First-principles data

formula & symmetry & method & lightness in the CIE L*a*b* color space & CIELAB a* & CIELAB b* (+ yellow, − blue) & metric chroma C*$_{ab}$ \\
\hline
RhIrBi6 & P-1 & r2SCAN+rVV10 & 82 & 0.00 & 2 & 2 \\
Pt$_{3}$Pd$_{2}$B$_{2}$ & #12 & r²SCAN & 78 & 1 & 5 & 5 \\
Ga$_{2}$IrZr$_{2}$ & #127 & r²SCAN & 74 & 0.00 & -3 & 3 \\
ZrTa2Te6 & C2/m & r2SCAN+rVV10 & 62 & 6 & 4 & 8 \\
AlCo$_{3}$ & #225 & r²SCAN & 84 & 6 & 13 & 14 \\
Co$_{3}$Fe$_{2}$ & #139 & r²SCAN & 75 & 3 & -2 & 4 \\
SnRhTcHf & #216 & r²SCAN & 77 & 2 & 1 & 3 \\
AuRh$_{3}$Zr$_{2}$ & #164 & r²SCAN & 79 & -1 & 5 & 5 \\
Rh$_{2}$LaGeN & #63 & r²SCAN & 76 & -1 & 2 & 2 \\
Zr5Sb3P & P63/mcm & r²SCAN & 77 & 2 & 4 & 4 \\
GaIrRhFe & #216 & r²SCAN & 79 & 0.00 & -1 & 1 \\
Al$_{2}$IrCo & #123 & r²SCAN & 72 & 3 & 5 & 5 \\